SeS₂ (selenium disulfide) (space group P3̄m1) by r²SCAN+D4 → energy of formation 0.32 eV per atom
CaP₆ (space group Pm3̄m) by r2SCAN → energy of formation 0.66 eV per atom
TcSn₂ (space group I4/m) by r2SCAN → energy of formation 0.01 eV per atom
SrCaPb₂Te₄ (space group P4/mmm) by r2SCAN → energy of formation -1.23 eV per atom
GaAlAsSb (space group Pm) by r²SCAN+D3(BJ) (remark: doubtful: it includes the strain energy of another functional's geometry) → energy of formation -0.34 eV per atom
GeSiO₄ (space group C2) by LDA → energy of formation -2.44 eV per atom
Hf₄GeSb₇ (space group Pm) by r2SCAN → energy of formation -0.48 eV per atom
Cs₂Cd₃Nb₂S₉ (space group P1) by r2SCAN → energy of formation -1.08 eV per atom
Cs2TeSe3 (space group Cm) by r²SCAN+rVV10 → energy of formation -0.84 eV per atom
K₂CuO₂ (space group Cmmm) by r²SCAN+rVV10 → energy of formation -1.17 eV per atom
CuSe₃Br (space group Pmna) by r²SCAN+rVV10 → energy of formation -0.18 eV per atom
Mo₂AsB (space group P6̄m2) by PBEsol → energy of formation -0.21 eV per atom
TlScTe₂ (space group P6₃/mmc) by r2SCAN → energy of formation -1.07 eV per atom
La₂MgCo₆ (space group I4₁/amd) by PBE → energy of formation -0.02 eV per atom
MAB phase manganese aluminum boride by r2SCAN → energy of formation -0.40 eV per atom
Na₂Si₃O₇ (sodium trisilicate) (space group Cmc2₁) by r2SCAN → energy of formation -2.79 eV per atom